CoRu2S6 (P21/c)
functional: r²SCAN+rVV10
cell volume V: 523.4 Å³
number of atoms in the cell: 36

Y<sub>6</sub>IrCu<sub>5</sub> (Cmmm)
functional: DFT (r2SCAN)
cell volume V (Z = 2): 495.1 Å³

Ni<sub>4</sub>GeSi<sub>3</sub> (R3)
functional: PET-OMat-S (machine-learned potential)
volume of the conventional unit cell (hexagonal axes, 24 atoms): 284.9 Å³
volume per atom: 11.87 Å³

antifluorite potassium hexachlororhenate
functional: r²SCAN+rVV10
volume of the unit cell: 917.3 Å³
number of atoms in the cell: 36

Hf4VRuN4 (Cm)
functional: DFT (r2SCAN)
conventional cell volume: 249.2 Å³
number of atoms in the cell: 20

rutile GeO2 (P42/mnm)
functional: DFT-PBE
unit cell volume: 58.62 Å³
number of formula units Z: 2

Na<sub>2</sub>LiInP<sub>2</sub> (Ibam)
functional: hybrid DFT (HSE06)
cell volume (24 atoms): 509.0 Å³

Cs<sub>2</sub>SnClBr<sub>5</sub> (I4mm)
functional: DFT (r2SCAN)
cell volume (18 atoms): 648.7 Å³
volume per atom: 36.04 Å³